Calculated properties

[DFT-r2SCAN] BeSe (P42/mnm), (100) surface, ending in Be over Se: isotropic surface stress f (tensile positive) = 0.6 N/m
[DFT-r2SCAN] clathrate-I Ba4Au3Ge20: shortest Ge–Ge distance = 2.51 Å, shortest Au–Ge bond length = 2.53 Å, shortest Ba–Ge bond length = 3.44 Å
[r2SCAN+rVV10] RbNaMg2Sb2 (No. 99): electron DOS effective mass = 0.22 m0, NC (300 K) = 2.6e+18 per cm³, energy difference between the first and second conduction bands = 0.46 eV, mh = 0.59 m0, valence band DOS mass = 3.7 m0, effective density of states in the valence band at 300 K = 1.8e+20 per cm³
[r2SCAN+rVV10] BiInS3 (No. 62): one-dimensional r.m.s. amplitude of vibration of bismuth atoms at 0 K = 0.038 Å, one-dimensional r.m.s. amplitude of vibration of indium atoms at 0 K = 0.041 Å, one-dimensional r.m.s. amplitude of vibration of sulfur atoms at 0 K = 0.052 Å
[r2SCAN+rVV10] CaLaPTe (R3m): energy separation between the two highest valence bands = 0.00 eV
[r2SCAN+rVV10] Pb(111) on GeO2(101) (rutile structure) (remark: this method failed a lab check: a work of adhesion's change between two substrates): work of separation W_sep = 0.740 J m-2, adhesion energy Wad (capped at twice the metal's surface energy) = 0.739 J m-2, wetting angle = 54.0 °
[DFT-HSE06] Ag2CdSiTe4 (No. 121), Al substitutional on Si: charge-state transition level (-/0) referenced to the VBM = 0.04 eV, charge-state transition level (-/0) under the CBM = 1.07 eV
[DFT-r2SCAN] Cd2Zn4S5Te (No. 143), (0001) plane strained biaxially by -4.5%: calculated E_gap = 1.95 eV
[DFT-PBEsol] ZrAgSn (No. 107): (ρλ)_c = 24.36 10⁻¹⁶ Ω m²
[DFT-PBEsol] Rh5GaAs (No. 123), lattice parameters set to Pt5GaAs values: spectral reflectance at 589 nm = 59.90 %, index of refraction at 589 nm = 3.148, absorption index k at 589 nm = 3.768, absorption index k at 193 nm = 1.720
[r2SCAN + SOC] MgGaN (No. 129), conduction electrons (remark: The undoped crystal's own electrons and holes change the coefficient by 10 μV/K or more up to 10²¹ per cm³ at 300 K, up to 10²¹ at 600 K and up to 10²¹ at 900 K, and the second set's often at heavier doping and lower temperature too. Those values hang on the overlap, and on giving electrons and holes the same relaxation time. r2SCAN can close a real gap): Seebeck coefficient at 600 K and a carrier concentration of 1e+18 cm⁻³ = -4 μV/K, Seebeck coefficient at 600 K and a carrier concentration of 1e+19 cm⁻³ = -4 μV/K, Seebeck coefficient at 600 K and a carrier concentration of 1e+20 cm⁻³ = -4 μV/K, Seebeck coefficient at 600 K and a carrier concentration of 1e+21 cm⁻³ = -4 μV/K
[rSCAN] Hf2CoNi3Si4 (No. 8): electronic density of states near the Fermi level (within about 0.2 eV) = 0.644 states/eV per atom